r2SCAN+rVV10 run on C12H11Br4NO2 (P21) finished: average Bader volume of C = 7.8 Å^3, average Bader volume of H = 6.5 Å^3, average Bader volume of O = 13.3 Å^3, average Bader volume of N = 22.4 Å^3, average Bader volume of Br = 34.2 Å^3
r2SCAN run on Ta7Mo (C2/m) finished: L* (CIELAB colour) = 73, CIE a* = 2, CIELAB b* = -2, metric chroma C*_ab = 3
PET-OMat-S (machine-learned potential) run on Co3Cu2AgSb6 (R-3) finished: bulk modulus B_0 = 92 GPa
r2SCAN run on monoclinic YScO2(O2) (#8) finished: r2SCAN-BTE κ_l ∥ a at 300 K = 13.71 W m⁻¹ K⁻¹, b-axis κ_l at T = 300 K obtained by solving the BTE with the r²SCAN functional = 12.18 W m⁻¹ K⁻¹, κ_L along c at 300 K (r2SCAN-BTE) = 11.19 W m⁻¹ K⁻¹, r2SCAN BTE mean free path Λ_50 at 50% thermal conductivity accumulation at 300 K = 35.4 nm, κ_L (avg., isotopically pure, 300 K, r2SCAN-BTE) = 12.34 W m⁻¹ K⁻¹, 4-phonon to total scattering rate ratio for heat-carrying modes (phonon BTE, r2SCAN, 300 K) = 3.6 %